1. PbTiO3 in #38: PBE unit cell volume 130.4 Å³, number of formula units Z 2
2. CdSn5O6 in P4mm: rev-vdW-DF2 unit cell volume 216.8 Å³, number of formula units Z 1, volume per atom 18.07 Å³
3. TeI2 in #136: LDA unit cell volume (6 atoms) 261.2 Å³
4. Co2Ni2VSi3 in Pm: RPBE unit cell volume 96.04 Å³, number of formula units Z 1
5. AgBiO2 in #166: PET-MAD-S 1.6 (machine-learned potential) unit cell volume (hexagonal axes) 184.0 Å³, number of formula units Z 3
6. GaNbO4 in #109: PET-MAD-S 1.6 (machine-learned potential) unit cell volume (24 atoms) 260.9 Å³, volume per atom 10.87 Å³
7. GeSb2Te4 in I-4m2: PET-OMat-S (machine-learned potential) unit cell volume (Z = 2) 454.3 Å³
8. MoAu5 in #65: HSE06 (remark: not the ground state) unit cell volume 212.5 Å³, number of atoms in the cell 12
9. CoAg in #164: PBE unit cell volume (4 atoms) 57.90 Å³, volume per atom 14.48 Å³
10. Ti6PtIn in #200: MS-B86bl unit cell volume (8 atoms) 134.9 Å³
11. WCl3 in #221: r²SCAN+U+rVV10 unit cell volume 117.4 Å³, number of formula units Z 1
12. α-PbSnF4 in #129: LDA unit cell volume (12 atoms) 179.3 Å³
13. In4Te2S in Pnnm: r²SCAN+rVV10 unit cell volume (28 atoms) 840.3 Å³
14. MgZrNi2Bi2 in #122: PET-OMat-S (machine-learned potential) unit cell volume 490.1 Å³, number of atoms in the cell 24
15. BiSb5Se9 in #8: HSE06+D3 unit cell volume 825.2 Å³, number of formula units Z 2
16. ordered Ta0.25Nb0.75N in #166: SevenNet-l3i5 (machine-learned potential) unit cell volume (hexagonal axes) 263.7 Å³, number of atoms in the cell 24, volume per atom 10.99 Å³
17. SnPbGe2 in Pmm2: PET-OMAD-S (machine-learned potential) unit cell volume (Z = 1) 120.1 Å³
18. 6R-CaGe2: PET-MAD-S 1.6 (machine-learned potential) unit cell volume (hexagonal axes) 422.6 Å³, number of formula units Z 6
19. MgTlInSnS4 in #23: HSE06 unit cell volume 410.8 Å³, number of atoms in the cell 16
20. MgCdZn4O6 in #65: r2SCAN unit cell volume (Z = 2) 249.2 Å³, volume per atom 10.38 Å³
21. GaSI in #31: rVV10 unit cell volume (Z = 2) 177.5 Å³
22. cadmoselite (CdSe): TPSS unit cell volume (Z = 2) 119.0 Å³
23. MgBe2Te3 in #36: r2SCAN unit cell volume (24 atoms) 623.0 Å³
24. RbAgRhCl6 in #149: r²SCAN+rVV10 unit cell volume (9 atoms) 257.3 Å³, volume per atom 28.59 Å³